Within vdW-DF3-opt2, LuHCl [R3̄m] is found to have a cell volume V (hexagonal axes) of 302.8 Å³, a number of atoms in the cell of 18 and a volume per atom of 16.82 Å³.
zircon (ZrSiO₄) was studied in MACE-MPA-0 (machine-learned potential), where its cell volume V (24 atoms) equals 272.7 Å³ and its volume per atom equals 11.36 Å³.
Within PET-OMAD-S (machine-learned potential), Tl₃Sr₂BaS₃Cl₃ [Cm] is found to have a cell volume V (24 atoms) of 741.3 Å³.
wurtzite BP was studied in MACE-MPA-0+D3(BJ) (machine-learned potential), where its cell volume V equals 45.73 Å³ and its number of atoms in the cell equals 4.
Within r²SCAN, Al₂Sc₆O [Fm3̄m] is found to have a cell volume V of 688.7 Å³ and a number of formula units Z of 4.
Cu2CdGeS2Se2 [Fmm2] was studied in PET-MAD-S 1.6 (machine-learned potential), where its cell volume V (32 atoms) equals 684.6 Å³ and its volume per atom equals 21.39 Å³.
Ga₂Ge₂TeS [P2/m] was studied in r²SCAN+rVV10, where its cell volume V equals 300.6 Å³ and its number of formula units Z equals 2.
Within r²SCAN, AlFe₃ [Fm3̄m] is found to have a cell volume V of 193.0 Å³ and a number of formula units Z of 4.
Within GGA-PBEsol, PbGe₂ [Cm] is found to have a cell volume V of 341.2 Å³ and a number of formula units Z of 4.
TiZrSn₂O₆ [P4/mmm] was studied in SevenNet-0 (machine-learned potential), where its cell volume V equals 136.4 Å³ and its number of atoms in the cell equals 10.
Zn₃Ag₂Mg [P6/mmm] was studied in r²SCAN+SOC, where its cell volume V equals 102.2 Å³ and its number of atoms in the cell equals 6.
Ti₉ZrGe₆ [Amm2] was studied in r²SCAN, where its cell volume V equals 525.4 Å³, its number of formula units Z equals 2 and its volume per atom equals 16.42 Å³.
Within GGA-PBEsol, SnO₂ [P3₂21] is found to have a cell volume V (Z = 3) of 150.1 Å³.
Mo₂W₂ScHf [Imm2] was studied in r²SCAN, where its cell volume V (Z = 2) equals 217.8 Å³.
Within r²SCAN+rVV10, c-Si is found to have a cell volume V (8 atoms) of 160.2 Å³.
Within r²SCAN, Mg₁₅AgSi₁₆O₄₈ [Cmm2] is found to have a cell volume V (Z = 2) of 1317 Å³.